{"formula": "Ba2Au3InSb4", "sg": "P-4m2", "xc": "r²SCAN+rVV10", "unscreened free-carrier plasma energy ħω_p [eV]": 4.43, "lowest of the three principal unscreened plasma energies [eV]": 1.25, "lowest bulk plasmon energy [eV]": 11.03, "solar absorptance of an opaque sample [%]": 46, "daylight transmittance of a 10 nm film [%]": 27, "spectral extent of optical hyperbolicity [eV]": 0.17}
{"formula": "ZrTa4Ir5", "sg": "P4/mmm", "xc": "r²SCAN", "unscreened free-carrier plasma energy ħω_p [eV]": 6.59, "lowest of the three principal unscreened plasma energies [eV]": 5.86, "lowest bulk plasmon energy [eV]": 14.20, "solar absorptance of an opaque sample [%]": 39, "daylight transmittance of a 10 nm film [%]": 19, "spectral extent of optical hyperbolicity [eV]": 0.00}